At the MACE-MPA-0 (machine-learned potential) level, delafossite PtCoO2 (uniaxial strain ∥ [1-100]: -2%) shows a strain energy of 2.047 meV/atom and a σ_uniaxial (tensile > 0) of -3.155 GPa.

At the PET-OMat-S (machine-learned potential) level, KAsF6 (R-3) (+1.5% uniaxial strain along [0001]) shows a strain energy of 0.275 meV/atom and a σ_uniaxial (tensile > 0) of 0.373 GPa.

At the r²SCAN+D3(BJ) level, laitakarite (Bi4Se3) (+2.4% strain along [0001], no Poisson relaxation) shows a strain energy of 1.835 meV/atom and a σ_uniaxial (tensile > 0) of 0.754 GPa.

According to DFT (PBEsol), Zn2Ge2P2SbAs (P1) ((001) biaxial strain, ε = +0.8%) has a strain energy of 0.943 meV/atom and an average of the two in-plane principal stresses (tension taken as positive) of 0.841 GPa.

At the r²SCAN+D3(BJ) level, C4H9N (P2_1/c) ([100]–[010] shear strain: +4.5%) shows a strain energy of 0.330 meV/atom and a shear stress component of 0.273 GPa.

According to PET-OMat-S (machine-learned potential), Hf4TiNbN6 (P3m1) ([0001]–[1-100] shear strain: +5.4%) has a strain energy of 18.44 meV/atom and a shear stress component of 9.917 GPa.

According to Stillinger-Weber (force field), Cd7STe6 (R3m) (+1% biaxial strain in the (0001) plane) has a strain energy of 1.739 meV/atom and an average of the two in-plane principal stresses (tension taken as positive) of 0.861 GPa.

At the GFN1-xTB (tight binding) level, In4Al2P5As (P3m1) ((0001) biaxial strain, ε = -0.8%) shows a strain energy of 1.173 meV/atom and an average of the two in-plane principal stresses (tension taken as positive) of -0.964 GPa.

According to DFT (r2SCAN), In5AlAs2Sb4 (P3m1) ((0001) biaxial strain, ε = -2%) has a strain energy of 8.328 meV/atom and an average of the two in-plane principal stresses (tension taken as positive) of -2.147 GPa.

At the SevenNet-l3i5+D3(BJ) (machine-learned potential) level, ordered Hg0.25Mg0.75Te (Amm2) (uniaxial strain ∥ [001]: -2%) shows a strain energy of 0.671 meV/atom and a σ_uniaxial (tensile > 0) of -0.311 GPa.

According to r²SCAN+D3(BJ)-ATM+SOC, beta-gold monoselenide (C2/m) (uniaxial strain ∥ [001]: +1.5%) has a strain energy of 0.431 meV/atom and a σ_uniaxial (tensile > 0) of 0.387 GPa.

According to CHGNet 0.3.0 (machine-learned potential), D019 WCo3 (P6_3/mmc) ((10-10) biaxial strain, ε = +1.5%) has a strain energy of 4.913 meV/atom and an average of the two in-plane principal stresses (tension taken as positive) of 4.489 GPa.